Crystal; Symmetry; Functional; Cell volume (16 atoms) [Å³]
Be2SeTe; I-42d; PET-OMAD-S (machine-learned potential); 309.8